First-principles data

cesium rubidium gold bromide Cs₅RbAu₂Br₄ (C2, #5); DFT (PBEsol); unit cell volume (24 atoms) 1083 Å³; volume per atom 45.11 Å³